## sodium gallium oxide (NaGaO2) (Pna21, No. 33)
r²SCAN results
m_e* along a: 0.36 m_e
electron effective mass along the c axis: 0.38 m_e
m_e*[010]: 0.39 m_e

## C26H31NO3 (P1, No. 1)
r²SCAN+rVV10 results
electron m* at 2° relative to the a axis: 1.8 m_e
effective mass of electrons at an angle of 15° to [01−1]: 24 m_e
effective mass of electrons at an angle of 10° to [011]: 46 m_e

## DyNdH2I4 (P-6m2, No. 187)
r²SCAN+rVV10 results
m_n* parallel to the (001) plane: 1.4 m_e
electron effective mass along the c axis: 0.69 m_e

## cesium thallium magnesium bromide (Cs3TlMg2Br8) (P-3m1, No. 164)
r²SCAN+rVV10 results
m_n* parallel to the (001) plane: 1.5 m_e
electron effective mass along the c axis: 3.5 m_e

## Ac(NO3)(OH)2 (P21)
r²SCAN+rVV10 results
m_e*[010]: 2.9 m_e
electron mass 4° off the c-axis: 14 m_e

## SrLaAuTe3 (Cmcm)
r²SCAN+rVV10 results
m_e* along a: 0.43 m_e
m_e*[010]: 1.0 m_e
electron effective mass along the c axis: 1.2 m_e

## strontium copper fluoride (Sr2CuF8) (P-1, No. 2)
r²SCAN results
effective mass of electrons at an angle of 2° to [1−10]: 4.2 m_e

## Mn5MgO9F (P1, No. 1)
r²SCAN+U results
electron m* at 18° relative to the a axis: 1.6 m_e
effective mass of electrons at an angle of 14° to [10−1]: 2.4 m_e
electron effective mass at 15° from the normal to the ac plane: 3.6 m_e

## potassium barium uranium sulfide (KBa3US6) (R-3c, No. 167)
r²SCAN+rVV10 results
m_n* parallel to the (001) plane: 4.3 m_e
electron effective mass along the c axis: 3.5 m_e

## ScNb3S6 (P6322)
r²SCAN results
m_n* parallel to the (001) plane: 1.2 m_e
electron effective mass along the c axis: 0.67 m_e

## cesium plutonium tantalum oxide (CsPuTaO6) (Imma, No. 74)
r²SCAN results
electron effective mass along the c axis: 2.1 m_e
m_e* along a: 3.7 m_e
m_e*[010]: 11 m_e

## RaGdCuSe3 (Cmcm)
r²SCAN+rVV10 results
m_e* along a: 0.37 m_e
m_e*[010]: 0.72 m_e
electron effective mass along the c axis: 0.89 m_e

## potassium mercury manganese chloride (KHg2MnCl8) (P-1, No. 2)
r²SCAN+U+rVV10 results
effective mass of electrons at an angle of 10° to [101]: 5.7 m_e
effective mass of electrons at an angle of 21° to [110]: 9.5 m_e

## cesium gold chloride (Cs3AuCl2) (Immm, No. 71)
r²SCAN+rVV10 results
m_e* along a: 0.53 m_e
m_e*[010]: 1.2 m_e

## RbSr2CdF8 (Pmmm)
r²SCAN results
m_e*[010]: 12 m_e

## Zr7Cs3BCl20 (R-3c, No. 167)
r²SCAN+rVV10 results
m_n* parallel to the (001) plane: 14 m_e